Computed values

## MgZr2Ir3 (P4/mmm)
DFT (PBEsol) results
remark: without LO-TO splitting
highest Γ-point phonon frequency: 353 1/cm

## Lu3CuO6 (P-1), +3% uniaxial strain along [100], other dimensions held
MACE-MPA-0 (machine-learned potential) results
remark: without LO-TO splitting
highest Γ-point phonon frequency: 589 1/cm